Calculated properties

| Compound | Symmetry | System | Method | Result |
|---|---|---|---|---|
| PbFCl-type calcium hydride chloride | No. 129 | mobile electrons | r²SCAN+SOC | Seebeck coefficient at 900 K (doping 1e+18 per cm³) -594 μV/K; Seebeck coefficient at 900 K (doping 1e+19 per cm³) -396 μV/K; Seebeck coefficient at 900 K (doping 1e+20 per cm³) -208 μV/K; Seebeck coefficient at 900 K (doping 1e+21 per cm³) -73 μV/K |
| GaTeSe2 | P1 | - | r²SCAN+rVV10 | shear modulus 13.6 GPa; Young's modulus 33.8 GPa; Poisson ratio 0.25; density 4.96 g/cm³; hydrostatic bulk modulus 20.2 GPa; universal anisotropy index 2.1 |
| Ga4Se3S | P63mc | - | derived from AMSET without the carriers' screening of phonons (r²SCAN's bands fitted to HSE06's, with spin-orbit coupling), and from the phonons' Boltzmann equation (r²SCAN+rVV10) | peak figure of merit with electrons at 900 K for the lattice scaled from 300 K 0.41 |
| tetragonal FePtNi2 | No. 123 | - | r2SCAN | density of states within about 0.4 eV of the Fermi level 0.600 states/eV per atom; spin polarisation near the Fermi level -59.36 %; highest zone-centre vibration of the computed cell 273.1 cm⁻¹; largest spin moment on one atom 3.374 μB; energy of mixing from Ni3Fe and Pt3Fe in the Pm-3m structure -59.04 meV/atom |
| KLaSSe | R3m | - | PBEsol | hole mass (harmonic mean over directions) 0.717 m_e; shear modulus (Hill average) 22.02 GPa; Young's modulus (Hill average) 55.15 GPa; elastic constant C11 77.15 GPa; elastic constant C12 23.69 GPa |
| monoclinic ZnCd3S3Te | No. 6 | -1% biaxial strain in the (010) plane | DD-r²SCANH | computed smallest direct gap 2.306 eV |
| rhombohedral sulphur (13-41) | No. 148 | - | r²SCAN+rVV10 | surface energy 0.19 J/m2 |
| trigonal RuSi3B4C3 (11-21) | No. 156 | - | r2SCAN | surface energy 2.46 J/m2 |